Calculated properties

- TbPO4 [I41/amd], F on O's site: DD-RSH-CAM (remark: 4f levels left out) ε(+/-) − E_v 6.31 eV, E_c − ε(+/-) 3.68 eV
- K2NiF4-type ZrBa2S4, aluminum-on-zirconium substitution: r2SCAN+rVV10 with HSE06 band edges (remark: The perfect crystal gains by a distortion that a defect or a carrier set off in another calculation, so it is probably unstable at 0 K, and these numbers are for the undistorted form) ε(0/-) − E_v 0.43 eV, E_c − ε(0/-) 0.93 eV
- Sc2Te3 [Fddd], Sb on Te's site, site 32h at 0.12 0.37 0.54: DD-RSH-CAM ε(0/-) − E_v 0.00 eV, E_c − ε(0/-) 0.68 eV
- ordered chalcopyrite SnZnP2, vacancy on the zinc sublattice: HSE06 (remark: further charges may be stable) ε(2+/+) − E_v 0.30 eV, E_c − ε(2+/+) 1.37 eV, ε(+/0) − E_v 0.57 eV, E_c − ε(+/0) 1.11 eV, ε(0/2-) − E_v 0.71 eV, E_c − ε(0/2-) 0.96 eV
- DyPtSb [F-43m], Se on Sb's site: HSE06 (remark: 4f levels left out) ε(+/0) − E_v 0.77 eV, E_c − ε(+/0) 0.00 eV
- RuAsTe [P2_1/c, No. 14], iodine-on-tellurium substitution: r2SCAN with HSE06 band edges (remark: further charges may be stable) ε(+/0) − E_v 1.62 eV, E_c − ε(+/0) 0.02 eV
- AgK2Sb [Cmcm, No. 63], carbon-on-antimony substitution: HSE06 ε(+/0) − E_v 0.57 eV, E_c − ε(+/0) 1.12 eV, ε(0/-) − E_v 1.45 eV, E_c − ε(0/-) 0.25 eV
- Ag2GeO3 [P2_12_12_1, No. 19], hydrogen interstitial defect: r2SCAN with HSE06 band edges ε(+/0) − E_v 1.23 eV, E_c − ε(+/0) 0.08 eV
- GaScCu2O4 [P-3m1, No. 164], vacancy on the copper sublattice: r2SCAN with HSE06 band edges ε(0/-) − E_v 0.07 eV, E_c − ε(0/-) 2.45 eV
- Ti3O3N2 [Cmcm, No. 63], vacancy on the nitrogen sublattice: r2SCAN with HSE06 band edges (remark: further charges may be stable) ε(3+/+) − E_v 1.92 eV, E_c − ε(3+/+) 0.81 eV
- melt-quenched amorphous HfO (atomic ratio Hf:O = 33.3:66.7), gold-on-hafnium substitution, mean over sites: HSE06 (remark: this method failed its lab check; a learned potential made the glass) ε(0/-) − E_v 0.91 eV, E_c − ε(0/-) 4.71 eV, ε(-/2-) − E_v 2.94 eV, E_c − ε(-/2-) 2.68 eV, ε(2-/3-) − E_v 2.65 eV, E_c − ε(2-/3-) 2.97 eV
- ZnBeSi2P4 [I-4, No. 82], silicon-on-beryllium antisite: HSE06 (remark: further charges may be stable) ε(2+/+) − E_v 1.44 eV, E_c − ε(2+/+) 0.53 eV
- SrO2 [C2/c], Cl on O's site: HSE06 ε(+/0) − E_v 1.89 eV, E_c − ε(+/0) 3.28 eV, ε(0/-) − E_v 2.04 eV, E_c − ε(0/-) 3.14 eV
- HfScCuS4 [Imma, No. 74], magnesium-on-copper substitution: HSE06 (remark: further charges may be stable) ε(+/0) − E_v 0.90 eV, E_c − ε(+/0) 0.00 eV
- monoclinic ZrO2, defect pair of a carbon-on-oxygen substitution and a titanium-on-zirconium substitution: r2SCAN ε(4+/2+) − E_v 1.74 eV, ε(2+/2-) − E_v 2.41 eV
- melt-quenched amorphous AlO (atomic ratio Al:O = 40:60), palladium-on-aluminum substitution, mean over sites: HSE06 (remark: this method failed its lab check; a learned potential made the glass) ε(+/0) − E_v 1.16 eV, E_c − ε(+/0) 4.30 eV, ε(0/-) − E_v 2.16 eV, E_c − ε(0/-) 3.30 eV, ε(-/2-) − E_v 3.65 eV, E_c − ε(-/2-) 1.81 eV